a-SiO₂/largely crystalline HfO₂ with a mixed PO_x–LaO_x layer (75% P, 25% La)
functional: r²SCAN with HSE06's opening
remark: a learned potential made the glass
computed slab gap: 4.875 eV